1. 2H beta-GaSe, Nb<sub>Ga</sub> defect, 1/16 substitution: rMS-RPBEl (remark: doubtful: it includes the strain energy of another functional's geometry) ΔE<sub>sub</sub> 2.0 eV
2. HgGa<sub>4</sub>Sb<sub>4</sub>Se in R3m, Ge<sub>Ga</sub> defect (site 4 of 4), 1/16 substitution: PET-OMAD-S+D3(BJ) (machine-learned potential) ΔE<sub>sub</sub> 0.6 eV
3. La2Fe2GeSi in P4mm, Sn substituting for Si, 1 in 4: PET-MAD-S 1.6 (machine-learned potential) ΔE<sub>sub</sub> 0.8 eV
4. Ti<sub>5</sub>Si<sub>3</sub> in P6<sub>3</sub>/mcm, Ag<sub>Si</sub> defect, 1/12 substitution: TM (remark: doubtful: it includes the strain energy of another functional's geometry) ΔE<sub>sub</sub> 3.2 eV
5. Ni<sub>5</sub>AsTe<sub>2</sub>, P<sub>As</sub> defect in a sheet, 1/4 substitution: DFT-LDA ΔE<sub>sub</sub> -0.7 eV
6. Ga8PAs7 in I-42m, Sn substituting for Ga (next to 3 As and 1 P), 1 in 16: r2SCAN+SOC (remark: doubtful) ΔE<sub>sub</sub> 1.7 eV
7. Ta<sub>2</sub>Mo<sub>3</sub> in I4/mmm, Re<sub>Mo</sub> defect (14-fold site), 1/15 substitution: HSE06 hybrid DFT (remark: doubtful: it includes the strain energy of another functional's geometry) ΔE<sub>sub</sub> -0.6 eV
8. SnSi5Ge6 in P2, P substituting for Ge (next to 3 Si and 1 Sn), 1 in 12: SCAN (remark: doubtful: it includes the strain energy of another functional's geometry) ΔE<sub>sub</sub> 0.4 eV
9. 3R-NbSe2 in R3m, Cl substituting for Se (site 1 of 2), 1 in 32: rVV10 ΔE<sub>sub</sub> -1.2 eV
10. Ba2Sc2O5 in Pbam, Se substituting for O (site 2 of 3), 1 in 20: HSE06 hybrid DFT ΔE<sub>sub</sub> 4.0 eV
11. zinc-blende AlSb, Ge<sub>Al</sub> defect, 1/27 substitution: r2SCAN meta-GGA (remark: doubtful) ΔE<sub>sub</sub> 1.4 eV
12. Nb<sub>2</sub>Fe in I4/mcm, Co<sub>Fe</sub> defect, 1/8 substitution: DFT-LDA (remark: doubtful: it includes the strain energy of another functional's geometry) ΔE<sub>sub</sub> -0.2 eV